DFT results

According to r2SCAN+U, RuFeF₈ (No. 12) has a total spin moment of 0.00 μB per formula unit.
According to r²SCAN, Nb₈Sr₃CsO₁₆ (No. 11) has a total spin moment of 0.00 μB per formula unit.
According to r²SCAN, YLiO₂ (No. 62) has a total spin moment of 0.00 μB per formula unit.
According to optB88-vdW, TiZrNi₂O₆ (No. 146) (remark: another spin order may be lower) has a total spin moment of 4.0 μB per formula unit.
According to PBEsol, Cr₂LiN₃ (No. 44) has a total spin moment of 0.00 μB per formula unit.
At the r²SCAN level, HgAg₂GeTe₄ (No. 121) shows a total spin moment of 0.00 μB per formula unit.
At the LDA level, Cr₂CoSe₄ (No. 12) (remark: doubtful; other calculations of this phase find no net moment) shows a total spin moment of 4.21 μB per formula unit.
According to r²SCAN, Ru2WAl (Fm-3m) has a total spin moment of 0.51 μB per formula unit.
According to r²SCAN, Sr9Ni2Pd19 (R-3m) (remark: the magnetic order is undecided) has a total spin moment of 2.05 μB per formula unit.
According to r2SCAN+U, Rb2Ni2(SeO3)3 (R3m) has a total spin moment of 0.00 μB per formula unit.
According to r²SCAN, Ni₃Co₂Fe₅ (No. 123) (remark: another spin order may be lower) has a total spin moment of 19.74 μB per formula unit.
According to BLYP, Ir₃Fe (No. 166) (remark: another spin order may be lower) has a total spin moment of 2.97 μB per formula unit.
According to r²SCAN, calcium selenite (No. 148) has a total spin moment of 0.00 μB per formula unit.
According to r²SCAN, Zr3Fe4Sn4 (Pnma) has a total spin moment of 0.00 μB per formula unit.
At the r2SCAN+D4 level, BiTeO3F (P21) shows a total spin moment of 0.00 μB per formula unit.
At the r2SCAN+rVV10 level, BaHSBr (No. 160) shows a total spin moment of 0.00 μB per formula unit.
At the r2SCAN+D3(BJ) level, VHf₃S₂Se₆ (No. 8) (remark: another spin order may be lower) shows a total spin moment of 1.09 μB per formula unit.
According to r2SCAN+rVV10, L12 Fe₃Al has a total spin moment of 7.14 μB per formula unit.
According to revTPSS, V5Ge (P42/mmc) has a total spin moment of 0.00 μB per formula unit.
At the r²SCAN level, CaBa₂C₆O₆N₆ (No. 148) shows a total spin moment of 0.00 μB per formula unit.
According to r2SCAN+rVV10, Sn₂K₂O₃ (No. 199) has a total spin moment of 0.00 μB per formula unit.
At the r²SCAN level, ZnTc₂Si₃ (No. 38) shows a total spin moment of 0.00 μB per formula unit.
According to r2SCAN+U, V₂Mn₂O₉ (No. 71) (remark: the magnetic order is undecided) has a total spin moment of 6.00 μB per formula unit.
At the r2SCAN+U level, CuFeCrO4 (P4122) shows a total spin moment of 1.00 μB per formula unit.